DFT results

Compound & Symmetry & Theory & Result \\
\hline
Ge$_7$Sc$_3$ & Cmmm & r²SCAN & volume of the conventional unit cell (20 atoms) 363.0 Å³ \\
H$_2$Li$_2$SSe & Pmc2$_1$ & r²SCAN & conventional cell volume (Z = 2) 204.5 Å³ \\
CuNi$_2$Zr & I4/mmm & SevenNet-0 (machine-learned potential) & unit-cell volume (Z = 2) 108.6 Å³ \\
CdHgS2 & P4/mmm & GGA-PBEsol & unit cell volume 80.36 Å³; number of formula units Z 1 \\
C$_8$H$_6$ClN$_3$O$_2$S$_4$ & P$\bar{1}$ & r²SCAN+rVV10 & unit cell volume 632.2 Å³; number of atoms in the cell 48; volume per atom 13.17 Å³ \\
elemental silver (Ag) & Fm$\bar{3}$m & MEAM (force field) & cell volume 67.57 Å³; number of atoms in the cell 4 \\
silver(I) selenide (Ag$_2$Se) & I4/m & r²SCAN & conventional cell volume 671.0 Å³; number of formula units Z 8; volume per atom 27.96 Å³ \\
CaMgRb$_2$Sb$_2$ & P$\bar{4}$m2 & HSE & unit-cell volume (6 atoms) 225.2 Å³ \\
Ga$_2$PtTi & P4/mmm & r²SCAN & volume of the unit cell 60.40 Å³; number of formula units Z 1 \\
PtZn$_2$ & I4/mmm & PET-MAD-S 1.6 (machine-learned potential) & conventional cell volume (Z = 2) 86.88 Å³ \\
SSb$_2$Te$_2$ & Cm & rev-vdW-DF2 & unit cell volume 603.7 Å³; number of formula units Z 4 \\
In4PAs2Sb & Amm2 & PET-OMat-S (machine-learned potential) & unit-cell volume 488.6 Å³; number of atoms in the cell 16 \\
calcium zinc oxysulfide (CaZnOS) & P6$_3$mc & revPBE+D3 & unit cell volume (8 atoms) 135.9 Å³; volume per atom 16.99 Å³ \\
Cu$_2$InSn & Pmc2$_1$ & r²SCAN & unit cell volume (Z = 2) 142.2 Å³ \\
HgZn7S7Se & P3m1 & PBEsol+D3(BJ) & cell volume 315.0 Å³; number of formula units Z 1 \\
Al$_5$Be$_{20}$CoFe$_4$ & I$\bar{4}$ & r²SCAN & cell volume (Z = 2) 539.4 Å³; volume per atom 8.990 Å³ \\